compound, space group, theory, result
Hg2SnF6, "P-1, No. 2", r2SCAN+rVV10, unit cell volume 143.6 Å³; number of atoms in the cell 9
Sn2WO7, "Pmma, No. 51", r2SCAN+rVV10, unit cell volume 270.6 Å³; number of formula units Z 2
Mn3Cu5, "P2/m, No. 10", r²SCAN, unit cell volume (Z = 1) 101.4 Å³
CoRhF5, "C2/c, No. 15", PBE+U, unit cell volume 369.6 Å³; number of atoms in the cell 28